Calculated properties

1. La6SSb2Te3 (space group C2/m, No. 12): r²SCAN+rVV10 bulk modulus 61 GPa